DFT results

- Sr<sub>2</sub>Ge (distrontium germanide) (Fm-3m): r²SCAN orientation-averaged linear thermal expansion coefficient α<sub>L</sub>(300 K) 14.75 ppm/K, macroscopic Grüneisen parameter at room temperature 1.230, heat capacity at room temperature under constant pressure 74.40 J/(mol K), S_298.15 131.94 J/(mol K)
- LiYb3Cd2 (P-3m1): r²SCAN formation energy relative to the convex hull 6 meV/atom, cohesive energy 1.90 eV per atom, density of states at the Fermi energy 1.09 per eV per atom, band value of the electronic specific heat coefficient 15.42 mJ/(mol K²), calculated density 7.83 g/cc, formation energy per atom including spin-orbit coupling -0.277 eV per atom
- Zr<sub>5</sub>Sn<sub>3</sub>Se (zirconium tin selenide) (P6<sub>3</sub>/mcm): r²SCAN phonon contribution to the entropy (T = 50 K) 28.8 J/(mol K), phonon contribution to the entropy (T = 100 K) 106.2 J/(mol K), phonon contribution to the entropy (T = 200 K) 232.2 J/(mol K), phonon contribution to the entropy (T = 298 K) 315.0 J/(mol K), phonon contribution to the entropy (T = 600 K) 468.0 J/(mol K), phonon contribution to the entropy (T = 1000 K) 582.3 J/(mol K)
- SrCu<sub>3</sub>O<sub>4</sub> (strontium copper oxide) (Cmmm): PBEsol+DMFT electronic specific heat coefficient 25.432 mJ/(mol K²)
- CuCl<sub>3</sub> (copper chloride) (C2/m), -3.6% strain applied along the [001] axis: PBEsol+DMFT electronic specific heat coefficient 13.644 mJ/(mol K²)
- V(CO<sub>3</sub>)<sub>2</sub> (vanadium(IV) carbonate) (P2<sub>1</sub>/c): r2SCAN+U phonon contribution to the entropy (T = 50 K) 8.1 J/(mol K), phonon contribution to the entropy (T = 100 K) 30.6 J/(mol K), phonon contribution to the entropy (T = 200 K) 81.9 J/(mol K), phonon contribution to the entropy (T = 298 K) 127.8 J/(mol K), phonon contribution to the entropy (T = 600 K) 237.6 J/(mol K), phonon contribution to the entropy (T = 1000 K) 336.6 J/(mol K)
- CuInGeSe4 (I-4): r2SCAN+rVV10 phonon contribution to the entropy (T = 50 K) 40.6 J/(mol K), phonon contribution to the entropy (T = 100 K) 104.3 J/(mol K), phonon contribution to the entropy (T = 200 K) 201.6 J/(mol K), phonon contribution to the entropy (T = 298 K) 266.0 J/(mol K), phonon contribution to the entropy (T = 600 K) 384.3 J/(mol K), phonon contribution to the entropy (T = 1000 K) 472.5 J/(mol K)
- YPd<sub>5</sub>Te (yttrium palladium telluride) (P4/mmm): r²SCAN formation energy relative to the convex hull 14 meV/atom, cohesive energy 4.48 eV per atom, density of states at the Fermi energy 0.39 per eV per atom, band value of the electronic specific heat coefficient 6.44 mJ/(mol K²), calculated density 9.69 g/cc, formation energy per atom including spin-orbit coupling -0.629 eV per atom
- RuSi (ruthenium monosilicide) (Pnma): GGA-PBEsol min. optical phonon freq. at Γ (imag. as negative) 134.3 cm-1, orientation-averaged linear thermal expansion coefficient α<sub>L</sub>(300 K) 6.477 ppm/K, macroscopic Grüneisen parameter at room temperature 1.673, heat capacity at room temperature under constant pressure 44.56 J/(mol K), S_298.15 46.12 J/(mol K)
- RhPtNiAl<sub>3</sub> intermetallic (P3m1), ε<sub>biax</sub> = -3% in the (0001) plane: PBEsol+DMFT electronic specific heat coefficient 7.146 mJ/(mol K²)
- LaCuO2 (P63/mmc): PBEsol, quasi-harmonic to first order, at constant pressure, with the electrons' part, if any PBEsol specific heat at constant pressure at room temperature 84.4 J/(mol K)
- Ti2GaGe3 (Amm2), +2.4% biaxial strain in the (001) plane: PBEsol+DMFT electronic specific heat coefficient 5.370 mJ/(mol K²)
- La4Pd3O8 (I4/mmm): PBEsol+DMFT electronic specific heat coefficient 11.56 mJ/(mol K²)
- I3 La3 P1 (I4<sub>1</sub>32): r2SCAN+rVV10 formation energy relative to the convex hull 0.0 meV/atom, cohesive energy 4.66 eV per atom, density of states at the Fermi energy 0.59 per eV per atom, band value of the electronic specific heat coefficient 9.73 mJ/(mol K²), calculated density 5.69 g/cc, formation energy per atom including spin-orbit coupling -1.703 eV per atom
- La3SiTe2 (I4/mmm): a learned potential, harmonic, at constant volume, without any electrons' part, on a structure that the potential relaxed and DFT didn't constant-volume heat capacity C<sub>V</sub> at 298 K (MLIP, harmonic approximation) 144.6 J/(mol K)
- Mg<sub>6</sub>AgGa<sub>3</sub> intermetallic (P2<sub>1</sub>/m): r²SCAN formation energy relative to the convex hull 46 meV/atom, cohesive energy 2.29 eV per atom, density of states at the Fermi energy 0.33 per eV per atom, band value of the electronic specific heat coefficient 7.7 mJ/(mol K²), calculated density 4.03 g/cc
- TiZn intermetallic (P4/mmm): r²SCAN formation energy relative to the convex hull 0.0 meV/atom, cohesive energy 3.34 eV per atom, density of states at the Fermi energy 0.50 per eV per atom, band value of the electronic specific heat coefficient 2.38 mJ/(mol K²), calculated density 6.12 g/cc
- CaGa<sub>2</sub>Sn intermetallic (P4/mmm): r²SCAN formation energy relative to the convex hull 166 meV/atom, cohesive energy 3.06 eV per atom, density of states at the Fermi energy 0.51 per eV per atom, band value of the electronic specific heat coefficient 4.84 mJ/(mol K²), calculated density 5.58 g/cc, formation energy per atom including spin-orbit coupling -0.307 eV per atom
- LaRuNi (Imma): PBEsol+DMFT electronic specific heat coefficient 8.538 mJ/(mol K²)
- La<sub>2</sub>MgCoZn intermetallic (P4/mmm): r²SCAN formation energy relative to the convex hull 146 meV/atom, cohesive energy 3.21 eV per atom, density of states at the Fermi energy 0.84 per eV per atom, band value of the electronic specific heat coefficient 9.90 mJ/(mol K²), calculated density 5.40 g/cc
- Heusler NbCo<sub>2</sub>Al, ε<sub>biax</sub> = +1.6% in the (001) plane: PBEsol+DMFT electronic specific heat coefficient 27.880 mJ/(mol K²)
- Mg<sub>2</sub>P<sub>2</sub>O<sub>6</sub>·10H<sub>2</sub>O (Cm): r2SCAN+rVV10, harmonic, at constant volume lattice specific heat at 298 K in the harmonic approximation (r2SCAN) 496 J/(mol K)
- LaNpTe<sub>6</sub> (lanthanum neptunium telluride) (Amm2): r2SCAN+rVV10 cohesive energy 4.10 eV per atom, density of states at the Fermi energy 0.43 per eV per atom, band value of the electronic specific heat coefficient 8.08 mJ/(mol K²), calculated density 7.51 g/cc, formation energy per atom including spin-orbit coupling -1.053 eV per atom
- Co<sub>3</sub>PtPd<sub>2</sub> intermetallic (C2/m): PBEsol+DMFT electronic specific heat coefficient 171.12 mJ/(mol K²)
- La2CoIn (Cmcm): PBEsol+DMFT electronic specific heat coefficient 8.096 mJ/(mol K²)
- InAsO<sub>4</sub>·H<sub>2</sub>O (P-1): r²SCAN isochoric molar heat capacity at 50 K 24.3 J/(mol K), isochoric molar heat capacity at 100 K 61.2 J/(mol K), isochoric molar heat capacity at 200 K 111.6 J/(mol K), isochoric molar heat capacity at 298 K 142.2 J/(mol K), isochoric molar heat capacity at 600 K 182.7 J/(mol K), isochoric molar heat capacity at 1000 K 199.8 J/(mol K)
- Nb1 S3 Se5 Sn3 (Pm): PBEsol+DMFT electronic specific heat coefficient 5.87 mJ/(mol K²)
- SrAlSi (strontium aluminum silicide) (P-6m2): r²SCAN isochoric molar heat capacity at 50 K 21.0 J/(mol K), isochoric molar heat capacity at 100 K 43.2 J/(mol K), isochoric molar heat capacity at 200 K 61.5 J/(mol K), isochoric molar heat capacity at 298 K 68.1 J/(mol K), isochoric molar heat capacity at 600 K 72.9 J/(mol K), isochoric molar heat capacity at 1000 K 74.1 J/(mol K)
- spinel zinc cobaltite (ZnCo2O4): r2SCAN+U phonon contribution to the entropy (T = 50 K) 2.8 J/(mol K), phonon contribution to the entropy (T = 100 K) 16.1 J/(mol K), phonon contribution to the entropy (T = 200 K) 54.6 J/(mol K), phonon contribution to the entropy (T = 298 K) 95.2 J/(mol K), phonon contribution to the entropy (T = 600 K) 193.9 J/(mol K), phonon contribution to the entropy (T = 1000 K) 277.2 J/(mol K)
- half-Heusler LiMgBi: r2SCAN+rVV10 isochoric molar heat capacity at 50 K 22.5 J/(mol K), isochoric molar heat capacity at 100 K 44.1 J/(mol K), isochoric molar heat capacity at 200 K 63.6 J/(mol K), isochoric molar heat capacity at 298 K 69.3 J/(mol K), isochoric molar heat capacity at 600 K 73.5 J/(mol K), isochoric molar heat capacity at 1000 K 74.4 J/(mol K)
- NiAl<sub>2</sub> intermetallic (I4/mcm): r²SCAN formation energy relative to the convex hull 70 meV/atom, cohesive energy 4.41 eV per atom, density of states at the Fermi energy 0.35 per eV per atom, band value of the electronic specific heat coefficient 2.46 mJ/(mol K²), calculated density 4.59 g/cc
- C1 La6 N3 O2 (C2/m): r²SCAN formation energy relative to the convex hull 30 meV/atom, cohesive energy 6.14 eV per atom, density of states at the Fermi energy 0.18 per eV per atom, band value of the electronic specific heat coefficient 5.0 mJ/(mol K²), calculated density 6.87 g/cc